First-principles data

## strontium ruthenium oxide (Sr₃RuO₆) (#1)
r2SCAN results
elastic constant C45: 2.2 GPa
elastic constant C46: -1.3 GPa
elastic constant C56: -0.7 GPa

## HfFe₂Sn intermetallic (#225)
HSE06 results
volume: 14.5 Å^3/atom